| Crystal | Symmetry | Functional | Result |
|---|---|---|---|
| MgSc2SnO6 | R3 | DFT (r2SCAN) | elastic constant (C11) 306 GPa; elastic constant (C12) 141 GPa; elastic constant (C13) 104 GPa; elastic constant (C33) 254 GPa; elastic constant (C44) 84.1 GPa; elastic constant (C14) 10.8 GPa |
| Sr2Al2Ge2P | C2/m | DFT (r2SCAN) | elastic constant (C46) -10.9 GPa |
| Sc3CuZn | Cmcm | DFT (r2SCAN) | elastic constant (C11) 131 GPa; elastic constant (C12) 56.5 GPa; elastic constant (C22) 116 GPa; elastic constant (C23) 57.9 GPa; elastic constant (C33) 124 GPa |
| V2CuGa | P4/mmm | DFT (r2SCAN) | elastic constant (C11) 166 GPa; elastic constant (C12) 148 GPa; elastic constant (C13) 96.8 GPa; elastic constant (C33) 268 GPa; elastic constant (C44) 122 GPa; elastic constant (C66) 98.0 GPa |
| Ti4Co3 | R-3 | DFT (r2SCAN) | elastic constant (C15) 4.0 GPa |
| CsRb2PuF6 | P21/c | DFT (r2SCAN) | elastic constant (C44) 8.9 GPa; elastic constant (C55) 7.7 GPa; elastic constant (C66) 6.6 GPa; elastic constant (C15) 1.3 GPa; elastic constant (C25) 1.0 GPa; elastic constant (C35) 3.8 GPa |
| monoclinic aluminum niobate | - | DFT (r2SCAN) | elastic constant (C46) -11.0 GPa |
| Zn2In2S5 | P6_3mc | r²SCAN+rVV10 | elastic constant (C11) 109 GPa; elastic constant (C12) 48.8 GPa; elastic constant (C13) 40.0 GPa; elastic constant (C33) 94.6 GPa; elastic constant (C44) 16.7 GPa |
| ordered La3In0.8Al0.2 | P4/mmm | DFT (r2SCAN) | elastic constant (C11) 59.7 GPa; elastic constant (C12) 24.8 GPa; elastic constant (C13) 25.3 GPa; elastic constant (C33) 60.4 GPa; elastic constant (C44) 25.4 GPa; elastic constant (C66) 25.3 GPa |
| C9H9Cl2NO | P-1 | r²SCAN+rVV10 | elastic constant (C24) -1.8 GPa; elastic constant (C25) 1.1 GPa; elastic constant (C26) 2.0 GPa; elastic constant (C34) -2.6 GPa; elastic constant (C35) 4.6 GPa; elastic constant (C36) 2.0 GPa |
| C5H9NO2 | P212121 | r²SCAN+rVV10 | elastic constant (C44) 10.5 GPa; elastic constant (C55) 4.3 GPa; elastic constant (C66) 9.5 GPa |
| Sc3Hf2Al3 | Immm | DFT (r2SCAN) | elastic constant (C11) 123 GPa; elastic constant (C12) 73.1 GPa; elastic constant (C13) 71.9 GPa; elastic constant (C22) 187 GPa; elastic constant (C23) 1.4 GPa; elastic constant (C33) 199 GPa |
| Sr4Sn4O11 | P1 | DFT (r2SCAN) | elastic constant (C24) -9.3 GPa; elastic constant (C25) 3.8 GPa; elastic constant (C26) 9.9 GPa; elastic constant (C34) -3.0 GPa; elastic constant (C35) -1.2 GPa; elastic constant (C36) 27.3 GPa |
| ordered BaGa0.5Al1.5 | Pmm2 | DFT (r2SCAN) | elastic constant (C44) 24.0 GPa; elastic constant (C55) 32.5 GPa; elastic constant (C66) 24.2 GPa |
| Sc5Ge2Se2 | Cmce | DFT (r2SCAN) | elastic constant (C11) 169 GPa; elastic constant (C12) 50.1 GPa; elastic constant (C13) 55.0 GPa; elastic constant (C22) 158 GPa; elastic constant (C23) 20.3 GPa; elastic constant (C33) 161 GPa |
| Ti3Ta2C4 | C2/m | DFT (r2SCAN) | elastic constant (C44) 161 GPa; elastic constant (C55) 139 GPa; elastic constant (C66) 152 GPa; elastic constant (C15) 34.1 GPa; elastic constant (C25) -9.2 GPa; elastic constant (C35) 38.2 GPa |
| In2SnSiP4 | Fmm2 | DFT (r2SCAN) | elastic constant (C44) 45.1 GPa; elastic constant (C55) 32.3 GPa; elastic constant (C66) 30.6 GPa |
| Ca2CdAs2 | Cmc2_1 | r²SCAN+rVV10 and r²SCAN | elastic constant (C11) 121 GPa; elastic constant (C12) 36.3 GPa; elastic constant (C13) 29.6 GPa; elastic constant (C22) 90.4 GPa; elastic constant (C23) 33.3 GPa; elastic constant (C33) 52.8 GPa |
| Ti2CSb | P6_3/mmc | DFT (r2SCAN) | elastic constant (C11) 203 GPa; elastic constant (C12) 156 GPa; elastic constant (C13) 89.4 GPa; elastic constant (C33) 241 GPa; elastic constant (C44) 98.2 GPa |
| WPd6Ag | P4/mmm | DFT (r2SCAN) | elastic constant (C11) 269 GPa; elastic constant (C12) 154 GPa; elastic constant (C13) 152 GPa; elastic constant (C33) 253 GPa; elastic constant (C44) 94.0 GPa; elastic constant (C66) 104 GPa |
| InAlSe3 | Cmc2_1 | r²SCAN+rVV10 | elastic constant (C44) 3.5 GPa; elastic constant (C55) 24.6 GPa; elastic constant (C66) 12.9 GPa |
| Y2MoO4(SeO3)2 | P-1 | DFT (r2SCAN) | elastic constant (C24) -5.5 GPa; elastic constant (C25) 3.0 GPa; elastic constant (C26) 4.9 GPa; elastic constant (C34) 1.6 GPa; elastic constant (C35) -16.9 GPa; elastic constant (C36) 2.6 GPa |
| CaAlGeF | P4/nmm | DFT (r2SCAN) | elastic constant (C11) 157 GPa; elastic constant (C12) 22.1 GPa; elastic constant (C13) 33.9 GPa; elastic constant (C33) 91.7 GPa; elastic constant (C44) 27.2 GPa; elastic constant (C66) 28.5 GPa |
| Hf2ON2 | P21/m | DFT (r2SCAN) | elastic constant (C44) 49.5 GPa; elastic constant (C55) 85.6 GPa; elastic constant (C66) 152 GPa; elastic constant (C15) 17.4 GPa; elastic constant (C25) 29.6 GPa; elastic constant (C35) -11.3 GPa |